Computed values

formula & space group & system & theory & remark & result \\
\hline
Ag3SbSe4 & Pmn21 & - & r²SCAN+rVV10 & - & mean on-site force constant Φ$_{ii}$ of Ag 49 N/m; mean on-site force constant Φ$_{ii}$ of Sb 212 N/m; mean on-site force constant Φ$_{ii}$ of Se 104 N/m \\
Zr$_2$SnPtS$_8$ & P3m1, no. 156 & at the lattice parameters of Ti$_2$SnPtS$_8$ & rVV10 & - & lowest zone-center optical phonon frequency (negative if imaginary) 24.09 cm⁻¹ \\
ordered BaS$_{0.25}$Se$_{0.75}$ & P4/mmm, no. 123 & - & DFT-LDA & - & elastic tensor component C$_{13}$ 14.30 GPa; elastic tensor component C$_{33}$ 107.7 GPa; elastic tensor component C$_{44}$ 16.44 GPa; Hill-averaged Poisson ratio 0.264; longitudinal sound speed in the polycrystalline material 3.954 km s⁻¹; polycrystalline transverse sound velocity 2.238 km s⁻¹ \\
Nb2Mg3O8 & Cmce, #64 & substitutional samarium impurity at the magnesium site, 8e (0.25, 0.13, 0.25), under optimal growth conditions for forming this defect & r²SCAN with HSE06 band edges & further charges may be stable & defect formation energy at the valence band maximum (q = +1) -1.77 eV; defect formation energy at the valence band maximum (q = 0) 3.04 eV \\
Tm3B5O12 & Pmna & interstitial Tm & HSE06 hybrid DFT & 4f levels left out & trap level E$_t$ − E$_v$ (2+/3+) 4.76 eV; trap depth E$_c$ − E$_t$ (2+/3+) 2.41 eV; trap level E$_t$ − E$_v$ (+/2+) 5.55 eV; trap depth E$_c$ − E$_t$ (+/2+) 1.62 eV; trap level E$_t$ − E$_v$ (0/+) 5.87 eV; trap depth E$_c$ − E$_t$ (0/+) 1.30 eV \\
BaSrMg2 & Fm-3m & - & r2SCAN meta-GGA & - & average volume per atom 39.4 Å3/atom \\
Ti$_5$GaSi$_2$ & I4/mcm, no. 140 & - & r2SCAN meta-GGA & - & electric field gradient (EFG) V$_{zz}$ at gallium nuclei 0.92 ×10²¹ V/m²; quadrupole asymmetry parameter for gallium 0.00; absolute value of eQV_zz/h at the gallium nucleus 3.80 MHz; frequency of the uppermost Ga NQR line 1.90 MHz; electric field gradient (EFG) V$_{zz}$ at silicon nuclei 1.85 ×10²¹ V/m²; quadrupole asymmetry parameter for silicon 0.83 \\
AgInSiSe$_4$ & I-4, no. 82 & evaluated at temperature T = 300 K & r²SCAN+rVV10 & - & a-axis κ$_{ph}$ within one 100 nm crystallite 0.90 W/mK; grain-interior phonon thermal conductivity parallel to b at 100 nm grain size 0.90 W/mK; intragrain lattice thermal conductivity along c for a grain size of 100 nm 1.0 W/mK \\